Computed values

When C_O in a-AlHfO (atomic ratio Al:Hf:O = 25:12.5:62.5) (average over sites) is calculated with HSE (remark: this method missed its lab check; a learned potential made the glass), the Et − EV, vertical transition -2 → -1 is 2.47 eV and the vertical transition level (-2 → -1), depth below the conduction band minimum is 3.26 eV.
When Ge5Sb3 (space group Pm-3m) is calculated with r²SCAN (remark: doubtful: the cell and its end members may not have kept one structure), the ΔE_mix vs. R-3m Sb and R-3m Ge is 42.87 meV atom⁻¹.
When a 2D sheet of Pt3S4Se4V (space group No. 6) (2L) is calculated with HSE06+D3, the mean NN distance is 2.394 angstrom, the height difference Δz between the highest and lowest atoms is 8.646 angstrom and the mean interlayer distance is 5.529 angstrom.
We ran r²SCAN on MgO13Te6 (space group No. 148) and found that its mh* (ab plane) is 4.3 m_e and its mh* (∥ c) is 9.3 m_e.
When AsCuO6Zn2 (space group No. 15) is calculated with HSE, the calculated energy gap is 2.35 eV.
When holes in MgGaAlTe2Se2 (space group P1) is calculated with r2SCAN+SOC, the Seebeck coefficient (1e+18 cm⁻³ doping, 300 K) is 613 μV K⁻¹, the Seebeck coefficient (1e+19 cm⁻³ doping, 300 K) is 416 μV K⁻¹, the Seebeck coefficient (1e+20 cm⁻³ doping, 300 K) is 225 μV K⁻¹ and the Seebeck coefficient (1e+21 cm⁻³ doping, 300 K) is 79 μV K⁻¹.
When S_Al in Al2CS (space group No. 122) is calculated with r2SCAN with HSE06 band edges, the zero-phonon energy for electron capture at a centre of charge +1 is 1.39 eV, the Franck-Condon shift dFC for capture of an electron by a center of charge +1 is 0.49 eV, the average phonon energy for electron capture in charge state +1 is 59 meV, the configuration-coordinate crossing-point barrier for electron capture by the +1 charge state is 0.42 eV, the luminescence peak if a centre of charge +1 captures an electron radiatively is 0.90 eV and the PL FWHM (300 K, electron capture, initial charge +1) is 0.44 eV.
When CdAl8 (space group I4/mmm) is calculated with SG4 (remark: doubtful), the average DOS within approximately ±0.2 eV of the Fermi level is 0.335 states/eV per atom.